Compound; Space group; Case; Functional; Calculated band gap with spin-orbit coupling [eV]; Calculated least direct gap [eV]; Calculated gap bowing [eV]
ZnSn0.375Ge0.625P2; #122; random alloy; hybrid DFT (HSE06); 1.88; 1.99; 0.15